Q: What does PET-OMat-S (machine-learned potential) give for TiNb3C2N2 (R3m, No. 160)?
A: The cell volume V (hexagonal axes, 24 atoms) is 263.3 Å³.